{"compound": "TlMnNpBr6", "space_group": "No. 163", "method": "r²SCAN+U+rVV10 shifted to the HSE06 gap", "ordinary index no at 589 nm (E ⊥ c)": 1.92, "RI at 589 nm (along c)": 1.87}
{"compound": "CsNaPtAs2", "space_group": "Cmcm", "method": "r²SCAN+rVV10 shifted to the HSE06 gap", "index of refraction along a at a wavelength of 589 nm": 3.99, "b-axis refractive index at 589 nm": 4.49, "RI at 589 nm (along c)": 4.71}